Simulation summary

Within DFT (r2SCAN), Hf1 Ta2 W4 [I4/mmm, #139] is found to have a magnetic moment of 0.00 μB per formula unit.
Ag5 Al1 Co1 [I4mm, #107] was studied in DFT-PBEsol (remark: another spin order may be lower), where its magnetic moment equals 1.72 μB per formula unit.
Within DFT (r2SCAN), B33 HfNi [Cmcm] is found to have a magnetic moment of 0.00 μB per formula unit.
Within r2SCAN+rVV10, Al1 Ga3 Sb4 [P-43m, #215] is found to have a magnetic moment of 0.00 μB per formula unit.
Within r2SCAN+rVV10, As1 Hg1 Nb1 S2 Ti1 [R3m, #160] is found to have a magnetic moment of 0.00 μB per formula unit.
Sb1 Sc1 Si2 Te6 [R3, #146] was studied in optB86b-vdW, where its magnetic moment equals 0.00 μB per formula unit.
Within hybrid DFT (HSE06), Si2Te3 [C2/m] is found to have a magnetic moment of 0.00 μB per formula unit.
Within r2SCAN+rVV10, Br1 O1 Ti1 [Pmmn, #59] (remark: in its own antiferromagnetic order) is found to have a magnetic moment of 0.00 μB per formula unit.
Within DFT (r2SCAN), Ni1 Ti1 [I41/amd, #141] is found to have a magnetic moment of 0.00 μB per formula unit.
Within r2SCAN+rVV10, Ge2Sb2S5 [P-3m1] is found to have a magnetic moment of 0.00 μB per formula unit.
Within DFT (r2SCAN), As1 S1 Zr1 [Immm, #71] is found to have a magnetic moment of 0.00 μB per formula unit.
Li8 Mn3 O15 Si4 [P21, #4] was studied in r2SCAN+U, where its magnetic moment equals 0.00 μB per formula unit.
Within r2SCAN+U, Cs4PaU3O12 [Im-3m] is found to have a magnetic moment of 0.00 μB per formula unit.
NiHfO3 [R-3] was studied in hybrid DFT (HSE06) (remark: other calculations of this phase find no net moment), where its magnetic moment equals 2.0 μB per formula unit.
TaWB [Cm] was studied in DFT (r2SCAN), where its magnetic moment equals 0.00 μB per formula unit.
Al7 Ni6 Ru2 Si2 [P-3m1, #164] was studied in DFT (r2SCAN), where its magnetic moment equals 0.00 μB per formula unit.